crystal  symmetry  case  method  remark  result
NaH6TeO6F  R3  -  r2SCAN+rVV10  -  net magnetization 0.00 μB per atom
LiTi₂F₆  F222  -  r2SCAN+U  -  maximum local magnetic moment 1.34 Bohr magnetons; volume magnetization μ0M 0.00 T; ferromagnetic stabilization energy relative to the lowest competing magnetic order -27 meV per magnetic atom
Li₃IrF₆  R3  -  r²SCAN  -  D_calc 5.36 g/cm^3; signed distance to the hull of all other phases (positive above) 37 meV atom⁻¹; E_coh 4.25 eV/atom
K₂GaSb₂  Pnma  -  r2SCAN+rVV10  -  atomic volume 35.2 Å³ per atom
Mg₂Ni₃Be  R3̄m  -  r²SCAN  -  shear modulus 66 GPa; modulus of elasticity 168 GPa
LuMnFe  P3̄m1  -  r²SCAN  the magnetic order is undecided  maximum local magnetic moment 3.51 Bohr magnetons; volume magnetization μ0M 0.00 T; absolute DOS spin polarization at EF 5 %; ferromagnetic stabilization energy relative to the lowest competing magnetic order -113 meV per magnetic atom
CaF2-type PtGa₂  -  (110) biaxial strain, ε = -3%  GGA-PBEsol  -  dimensionless electron–phonon coupling λel-ph 0.735; mean free path of electrons at 300 K 7.063 nm
V₃O₂  P4/nmm  -  r²SCAN  -  atomic volume 10.4 Å³ per atom